Computed values

Within DFT-LDA, Br$_2$CsK (#225) is found to have a cell volume (16 atoms) of 513.2 Å³.